{"compound": "AgZn2F5 (silver zinc fluoride)", "space_group": "#63", "method": "r2SCAN, harmonic", "top of the phonon spectrum by r2SCAN [cm⁻¹]": 490, "lowest phonon among the waves that double the cell (negative if imaginary) by r2SCAN [cm⁻¹]": 26, "ratio of the lowest phonon gap's upper edge to its lower (1 if there is no gap) by r2SCAN": 1, "root-mean-square displacement of F along one axis at 0 K by r2SCAN [Å]": 0.0673, "mean frequency of F's phonons by r2SCAN [cm⁻¹]": 270.4, "mean force constant of F by r2SCAN [N/m]": 99}